Computed values

Task: estimate the r²SCAN result for ordered Ba$_{2}$Au$_{2}$As$_{0.5}$P$_{0.5}$Bi (space group #187).
Answer: volume of the unit cell 360.4 Å³ and number of atoms in the cell 12